hexagonal PuH3 (P6_3/mmc); r²SCAN; electron density of states mass 0.64 m_e; effective density of conduction states at 300 K 1.3e+19 per cm³; distance to the next conduction band of its spin 0.44 eV; hole mass 1.4 m_e; hole density of states mass 2.0 m_e; effective density of valence states at 300 K 7.2e+19 per cm³
BaCd2CoF8 (P2/m); r2SCAN+U; electron density of states mass 0.33 m_e; effective density of conduction states at 300 K 4.8e+18 per cm³; distance to the next conduction band of its spin 1.37 eV; distance to the conduction bottom of the other spin 0.09 eV; hole mass 19 m_e; hole density of states mass 11 m_e